HSE06 hybrid DFT run on ordered ZnTe0.25Se0.75 (R3m, No. 160), F incorporated on the Te sublattice finished: transition level above valence band (+1/-1) = 1.14 eV, transition level below conduction band (+1/-1) = 0.38 eV
r²SCAN+rVV10 with HSE06 band edges run on Sr2Ge2Se5 (P21/c, No. 14), Sr monovacancy, atomic position 4e: 0.01, 0.16, 0.47 (remark: further charges may be stable) finished: transition level above valence band (0/-2) = 0.45 eV, transition level below conduction band (0/-2) = 1.70 eV
r²SCAN+rVV10 with HSE06 band edges run on Rb2S2 (P-62m, No. 189), O incorporated on the S sublattice, atomic position 2e: 0, 0, 0.32 finished: transition level above valence band (+1/0) = 0.89 eV, transition level below conduction band (+1/0) = 1.78 eV
HSE06 hybrid DFT run on CdZn4Te4Se (Imm2), Se vacancy (remark: further charges may be stable) finished: transition level above valence band (+2/0) = 0.65 eV, transition level below conduction band (+2/0) = 1.38 eV, transition level above valence band (0/-2) = 1.79 eV, transition level below conduction band (0/-2) = 0.24 eV
r²SCAN with HSE06 band edges run on corundum-type Mg4Ta2O9 (P-3c1), interstitial Ta (remark: further charges may be stable) finished: transition level above valence band (+1/-1) = 5.09 eV, transition level below conduction band (+1/-1) = 0.86 eV
r²SCAN with HSE06 band edges run on Be2PN3 (Cmc21), interstitial Be finished: transition level above valence band (+2/0) = 4.26 eV, transition level below conduction band (+2/0) = 2.07 eV
DD-RSH-CAM run on Ag2SiTe3 (Cc, No. 9), Te monovacancy, Wyckoff position 4a (0.39, 0.42, 0.11) finished: transition level above valence band (0/-1) = 1.09 eV, transition level below conduction band (0/-1) = 0.17 eV
DD-RSH-CAM run on WS2 (P-6m2, No. 187), S on the W site, 2h site at (1/3, 2/3, 0.32) (remark: further charges may be stable) finished: transition level above valence band (0/-1) = 1.10 eV, transition level below conduction band (0/-1) = 0.63 eV
r²SCAN with HSE06 band edges run on C (Fd-3m, No. 227), substitutional Sb atom (remark: further charges may be stable) finished: transition level above valence band (+1/0) = 5.06 eV, transition level below conduction band (+1/0) = 0.24 eV
r2SCAN meta-GGA run on AlN, Ga–Hf complex (Ga_{Al}–Hf_{Al}) finished: transition level above valence band (+1/0) = 4.34 eV, transition level above valence band (0/-1) = 4.49 eV
r²SCAN with HSE06 band edges run on antifluorite Be2C, interstitial C finished: transition level above valence band (0/-1) = 1.66 eV, transition level below conduction band (0/-1) = 0.25 eV
PBE0 run on β-Si3N4 (P63/m, No. 176), Hf–Si complex (Hf_{Si}–Si_{N}) finished: transition level above valence band (+1/0) = 3.53 eV, transition level above valence band (0/-1) = 3.77 eV, transition level above valence band (-1/-2) = 5.04 eV
HSE06 hybrid DFT run on Ba3ZnNb2O9 (P-3m1, No. 164), Ti incorporated on the Nb sublattice finished: transition level above valence band (+1/-1) = 1.16 eV, transition level below conduction band (+1/-1) = 3.20 eV
DD-RSH-CAM run on CaMg2N2 (P-3m1, No. 164), N monovacancy finished: transition level above valence band (+3/+2) = 0.36 eV, transition level below conduction band (+3/+2) = 3.31 eV, transition level above valence band (+2/+1) = 1.16 eV, transition level below conduction band (+2/+1) = 2.52 eV, transition level above valence band (+1/0) = 3.66 eV, transition level below conduction band (+1/0) = 0.02 eV
HSE06 hybrid DFT run on 1T-ZrSe2 (P-3m1), Ta on Zr's site finished: transition level above valence band (+1/0) = 0.77 eV, transition level below conduction band (+1/0) = 0.20 eV
HSE06 hybrid DFT run on Ba2Y(CO3)2F3 (Pbcn, No. 60), La incorporated on the Ba sublattice finished: transition level above valence band (+1/-1) = 5.68 eV, transition level below conduction band (+1/-1) = 1.69 eV, transition level above valence band (-1/-3) = 6.38 eV, transition level below conduction band (-1/-3) = 0.98 eV
HSE06 hybrid DFT run on ordered Cd0.5Zn0.5S (Pmc21, No. 26), Li incorporated on the Zn sublattice (remark: further charges may be stable) finished: transition level above valence band (+1/-1) = 0.20 eV, transition level below conduction band (+1/-1) = 2.42 eV
HSE06 hybrid DFT run on RbYS2 (R-3m), S vacancy (remark: further charges may be stable) finished: transition level above valence band (+2/+1) = 1.90 eV, transition level below conduction band (+2/+1) = 1.37 eV, transition level above valence band (+1/0) = 2.88 eV, transition level below conduction band (+1/0) = 0.39 eV
HSE06 hybrid DFT run on Cu4CdZnSn2S8 (P-42m, No. 111), Mg incorporated on the Cu sublattice finished: transition level above valence band (+1/0) = 1.12 eV, transition level below conduction band (+1/0) = 0.01 eV
DD-RSH-CAM run on ordered Cd0.2Zn0.8Se (R3m, No. 160), Se on the Cd site finished: transition level above valence band (+2/+1) = 0.40 eV, transition level below conduction band (+2/+1) = 2.05 eV, transition level above valence band (+1/0) = 0.69 eV, transition level below conduction band (+1/0) = 1.76 eV, transition level above valence band (0/-2) = 2.03 eV, transition level below conduction band (0/-2) = 0.43 eV
r²SCAN with HSE06 band edges run on Mg2(BO3)F (Pnma, No. 62), F on the O site, 4c position, (x, y, z) = (0.03, 0.25, 0.86) finished: transition level above valence band (+1/-1) = 4.75 eV, transition level below conduction band (+1/-1) = 1.79 eV
r2SCAN meta-GGA run on amorphous O-Al (40 at.% Al, balance O), Ga incorporated on the Al site, site average (remark: the same calculation in HSE06 failed its lab check; a learned potential made the glass) finished: transition level above valence band (+1/0) = -0.17 eV, transition level above valence band (0/-1) = 4.66 eV, transition level above valence band (-1/-2) = 3.35 eV, transition level above valence band (0/-2) = 4.01 eV
HSE06 hybrid DFT run on K4SnO4 (P-1), K vacancy, site 2i at 0.26 0.91 0.33 (remark: further charges may be stable) finished: transition level above valence band (0/-1) = 0.77 eV, transition level below conduction band (0/-1) = 3.24 eV
DD-RSH-CAM run on HfV2O7 (Pa-3, No. 205), O monovacancy, 24d site (0.06, 0.7, 0.41) (remark: further charges may be stable) finished: transition level above valence band (+2/+1) = 3.13 eV, transition level below conduction band (+2/+1) = 2.95 eV, transition level above valence band (+1/0) = 5.56 eV, transition level below conduction band (+1/0) = 0.52 eV